First-principles data

Pb<sub>3</sub>Sr<sub>9</sub>O<sub>2</sub> (space group P-3m1)
functional: r2SCAN
unit cell volume (14 atoms): 434.4 Å³

AlGa<sub>2</sub>InO<sub>6</sub> (space group R-3)
functional: HSE06
unit cell volume (hexagonal axes): 314.2 Å³
number of formula units Z: 3
volume per atom: 10.47 Å³

Au<sub>3</sub>Ag<sub>3</sub>Pt<sub>2</sub> (space group Fmmm)
functional: EAM (force field)
unit cell volume: 515.4 Å³
number of atoms in the cell: 32
volume per atom: 16.11 Å³

MnRh2Zn (space group Fm-3m)
functional: r2SCAN
unit cell volume (Z = 4): 216.3 Å³

ZnNiZr<sub>2</sub>Ge<sub>2</sub> (space group Immm)
functional: PBEsol
unit cell volume (12 atoms): 192.5 Å³
volume per atom: 16.04 Å³

Nb<sub>7</sub>Cu<sub>3</sub>O<sub>19</sub> (space group P6<sub>3</sub>/m)
functional: r2SCAN+rVV10
unit cell volume (Z = 2): 675.1 Å³

Co<sub>3</sub>NaO<sub>6</sub> (space group C2/m)
functional: r2SCAN+U+rVV10
unit cell volume: 222.4 Å³
number of formula units Z: 2
volume per atom: 11.12 Å³

ZnMgSeS (space group P3m1)
functional: r2SCAN+rVV10
unit cell volume: 90.20 Å³
number of formula units Z: 1

Nb<sub>2</sub>AlGdO<sub>6</sub> (space group C2/m)
functional: r2SCAN
unit cell volume (Z = 6): 748.8 Å³
volume per atom: 12.48 Å³

BiLiSeI<sub>2</sub> (space group P3c1)
functional: r2SCAN+rVV10
unit cell volume: 2401 Å³
number of formula units Z: 14

VMnAl2 (space group F-43m)
functional: r2SCAN
unit cell volume: 203.0 Å³
number of formula units Z: 4

cadmium carbodiimide (space group R-3m)
functional: r2SCAN
unit cell volume (hexagonal axes, 12 atoms): 158.3 Å³

AuGe<sub>2</sub> (space group Fm-3m)
functional: SevenNet-0 (machine-learned potential)
unit cell volume (Z = 4): 256.3 Å³

calcium metastannate (space group Pnma)
functional: r2SCAN+D3(BJ)
unit cell volume (20 atoms): 245.1 Å³

MgBiSeS (space group R3m)
functional: r2SCAN
unit cell volume (hexagonal axes, Z = 3): 276.0 Å³
volume per atom: 23.00 Å³

chalcopyrite zinc tin antimonide
functional: MACE-MPA-0 (machine-learned potential)
unit cell volume: 515.0 Å³
number of atoms in the cell: 16